First-principles data

Q: What does SevenNet-l3i5 (machine-learned potential) give for TiGaRuIr (space group P3m1) (3 + 3 superlattice)?
A: The enthalpy of formation is -0.71 eV/atom.

Task: estimate the r2SCAN+rVV10 result for Ag4Br3Cl2 (space group C2/c).
Answer: DOS(EF) 0.78 per eV per atom

Q: What does r²SCAN give for tricalcium aluminate (space group #139)?
A: The mean static relative permittivity εs is 15.6, the average polar optical phonon energy ħω_po is 68 meV and the mean phonon energy is 47 meV.
Experiment gives Ca3Al2O6 (Pa-3) a static permittivity of 14.5 (ceramic, microwave frequency, sintered at 1425 C).

Task: estimate the r2SCAN+D3(BJ) result for neutral V_{Hf} (3-fold site) in Hf2SnS5Te (space group #156) (36-site supercell).
Answer: DOS near EF (about ±0.4 eV) 0.116 states/eV per atom

Task: estimate the r2SCAN+rVV10 result for C14H11N3S2 (space group #2).
Answer: average volume per atom 10.0 Å^3/atom

Q: What does r²SCAN give for Ba3CaSb2O9 (space group #164) (remark: without LO-TO splitting)?
A: The maximum zone-center phonon frequency (no LO-TO splitting) is 772 cm^-1.

Q: What does r2SCAN+rVV10 give for the trigonal Sb2Te(0001)/antifluorite Rh2P(111) interface?
A: The separation work is 1.49 J m⁻², the minimum interfacial distance is 2.52 Å and the Φ(film) − Φ(substrate) is 0.0549 eV.

Task: estimate the r2SCAN+rVV10 with HSE06 band edges result for Fe_{Zn} in Cd2ZnSe2S (space group #36).
Answer: PL FWHM (300 K, electron capture, initial charge +1) 0.26 eV

Task: estimate the HSE06 result for YbTe3O8 (space group P-1).
Answer: largest magnitude of the magnetisation integrated over one Yb-centred atomic sphere 0.84 μ_B

Q: What does r2SCAN+rVV10 give for Y4AuTe2Se (space group P2/m)?
A: The L* is 62, the redness (a*) is 0.00, the yellowness (b*) is 3 and the metric chroma C*ab is 3.

Q: What does r²SCAN give for BiPtSbO6 (space group #163) (for T = 600 K)?
A: The frequency at 50% cumulative lattice thermal conductivity for 100 nm grains is 66 cm^-1 and the frequency at 90% cumulative lattice thermal conductivity for 100 nm grains is 219 cm^-1.

Task: estimate the r²SCAN result for Ti4Mn3Au (space group #123).
Answer: abs. cross section per particle volume (small sphere in water, 400–700 nm) 11 μm²/μm³ and abs. cross section per particle volume (small sphere in water, 700–1350 nm) 4.5 μm²/μm³